monoclinic Np3O12PbTl2 (space group C2/m); r2SCAN+U; unit-cell volume: 617.0 Å³; number of atoms in the cell: 36
tetragonal Au2RhSc (space group I-4m2); PET-OMat-S (machine-learned potential); unit-cell volume (Z = 2): 136.6 Å³
trigonal Hg3Se4Te2Zn3 (space group P3m1); Stillinger-Weber (force field); unit-cell volume: 324.1 Å³; number of formula units Z: 1
orthorhombic MoN2Ta (space group Imm2); GGA-PBEsol; unit-cell volume (8 atoms): 82.31 Å³; volume per atom: 10.29 Å³
monoclinic Na2S3Si (space group C2/m); GGA-PBEsol; unit-cell volume (Z = 4): 532.4 Å³
Mo3Cu (space group P2/m); HSE; unit-cell volume: 58.75 Å³; number of atoms in the cell: 4
tetragonal Fe3Si (space group I4/mmm); GGA-PBEsol; unit-cell volume (Z = 2): 84.51 Å³
orthorhombic Hf2Ir3MoTi2 (space group F222); MACE-MPA-0 (machine-learned potential); unit-cell volume: 522.9 Å³; number of formula units Z: 4; volume per atom: 16.34 Å³
orthorhombic NbP2TaTi4 (space group Amm2); r²SCAN; unit-cell volume: 247.9 Å³; number of formula units Z: 2
L10 MnPt; revTPSS; unit-cell volume: 28.26 Å³; number of formula units Z: 1
monoclinic C2H4P4 (space group Cc); rVV10; unit-cell volume (Z = 4): 647.1 Å³
Ge2BiSbSe5 (space group Cm); GGA-PBE; unit-cell volume (Z = 2): 509.9 Å³; volume per atom: 28.33 Å³
orthorhombic MoPd2Si3Zr3 (space group Amm2); GGA-PBEsol; unit-cell volume (18 atoms): 291.7 Å³; volume per atom: 16.20 Å³
monoclinic BiGe2Sb3Se8 (space group Cm); vdW-DF2; unit-cell volume (28 atoms): 886.5 Å³
orthorhombic MoV (space group Imma); HSE; unit-cell volume (8 atoms): 113.2 Å³
monoclinic C4F4N4SSe3Sn4 (space group Pm); rev-vdW-DF2; unit-cell volume (20 atoms): 404.8 Å³
orthorhombic CoCuNiSn (space group Pmmm); HSE; unit-cell volume (Z = 1): 51.29 Å³
wurtz-kesterite Ag2FeS4Si; r2SCAN+rVV10; unit-cell volume (Z = 2): 328.2 Å³
monoclinic PtRuSi4Ti4 (space group C2/m); vdW-DF-cx; unit-cell volume (Z = 2): 296.8 Å³
rhombohedral CHfSiV (space group R3m); MACE-MPA-0 (machine-learned potential); unit-cell volume (hexagonal axes, 12 atoms): 164.7 Å³
trigonal BInTi (space group P-3m1); r²SCAN; unit-cell volume: 88.08 Å³; number of formula units Z: 2; volume per atom: 14.68 Å³
rhombohedral In2S5Zn2 (space group R3m); AM05; unit-cell volume (hexagonal axes): 590.0 Å³; number of formula units Z: 3
trigonal F6FeMo (space group P-3m1); r2SCAN+U; unit-cell volume: 384.5 Å³; number of formula units Z: 3
perovskite NdO3Sc; BEEF-vdW; unit-cell volume (Z = 4): 266.2 Å³